First-principles data

calcium indium phosphide (CaInP) [#62] / r²SCAN+rVV10 / conduction-band effective mass: 0.92 m_e